First-principles data

* Fe<sub>14</sub>GaSi [No. 123]: DFT (r2SCAN) N_3d(E<sub>F</sub>) of Fe in states/(eV·Fe atom) 0.44, N_4s(E<sub>F</sub>) of Ga in states/(eV·Ga atom) 0.074, N_4p(E<sub>F</sub>) of Ga in states/(eV·Ga atom) 0.18, N_3p(E<sub>F</sub>) of Si in states/(eV·Si atom) 0.31
* Ag2SbS3 [Immm]: DFT (r2SCAN) N_4d(E<sub>F</sub>) of Ag in states/(eV·Ag atom) 0.25, N_5s(E<sub>F</sub>) of Sb in states/(eV·Sb atom) 0.12, N_5p(E<sub>F</sub>) of Sb in states/(eV·Sb atom) 0.14, N_3p(E<sub>F</sub>) of S in states/(eV·S atom) 0.47
* TiAs<sub>2</sub> [No. 62]: DFT (r2SCAN) N_3d(E<sub>F</sub>) of Ti in states/(eV·Ti atom) 0.39, N_4s(E<sub>F</sub>) of As in states/(eV·As atom) 0.016, N_4p(E<sub>F</sub>) of As in states/(eV·As atom) 0.067
* Sr2Ir4SnSb3 [P-4m2]: DFT (r2SCAN) N_4d(E<sub>F</sub>) of Sr in states/(eV·Sr atom) 0.31, N_5d(E<sub>F</sub>) of Ir in states/(eV·Ir atom) 0.44, N_5s(E<sub>F</sub>) of Sn in states/(eV·Sn atom) 0.030, N_5p(E<sub>F</sub>) of Sn in states/(eV·Sn atom) 0.33, N_5s(E<sub>F</sub>) of Sb in states/(eV·Sb atom) 0.022, N_5p(E<sub>F</sub>) of Sb in states/(eV·Sb atom) 0.25